{"formula": "orthorhombic Au3 Nb1 Te4", "sg": "No. 42", "xc": "phonons at Γ and the response to a field (r²SCAN+rVV10)", "ε_s (AMSET input)": 13.9, "effective polar phonon frequency in energy units [meV]": 12}
{"formula": "cubic Cd1 Lu2 Se4", "sg": "No. 227", "xc": "phonons at Γ and the response to a field (r²SCAN+rVV10)", "ε_s (AMSET input)": 13.2, "effective polar phonon frequency in energy units [meV]": 24}
{"formula": "orthorhombic As1 Cd1 P1", "sg": "No. 24", "case": "temperature: 600, bands: hse06, carriers: holes, doping: 19", "xc": "phonons at Γ and the response to a field (r²SCAN)", "ε_s (AMSET input)": 15.5, "effective polar phonon frequency in energy units [meV]": 16}
{"formula": "Bi2OS2", "sg": "P4/nmm", "case": "temperature: 300, carriers: electrons, doping: 19", "xc": "phonons at Γ and the response to a field (r²SCAN+D4)", "ε_s (AMSET input)": 173.9, "effective polar phonon frequency in energy units [meV]": 31}
{"formula": "Ga4SnTe9", "sg": "P4", "case": "temperature: 600, bands: hse06, carriers: electrons, doping: 19", "xc": "phonons at Γ and the response to a field (r²SCAN+rVV10)", "ε_s (AMSET input)": 23.6, "effective polar phonon frequency in energy units [meV]": 17}
{"formula": "rhombohedral lithium nitrate", "sg": "No. 167", "xc": "phonons at Γ and the response to a field (r²SCAN+rVV10)", "ε_s (AMSET input)": 6.4, "effective polar phonon frequency in energy units [meV]": 60}
{"formula": "tetragonal zinc indium selenide", "sg": "No. 82", "xc": "phonons at Γ and the response to a field (r²SCAN)", "ε_s (AMSET input)": 10.1, "effective polar phonon frequency in energy units [meV]": 25}
{"formula": "tetragonal Ba4 Bi2 Te1", "sg": "No. 122", "case": "temperature: 900, bands: hse06, carriers: electrons, doping: 19", "xc": "phonons at Γ and the response to a field (r²SCAN+rVV10)", "ε_s (AMSET input)": 18.7, "effective polar phonon frequency in energy units [meV]": 14}